Simulation summary

| Crystal | Symmetry | System | Method | Remark | Unpaired electrons (charge 0) | Unpaired electrons (charge -1) |
|---|---|---|---|---|---|---|
| AgCd2AlS4 | I-42m | Mg on Al's site | r2SCAN with HSE06 band edges | further charges may be stable | 1 | 0.00 |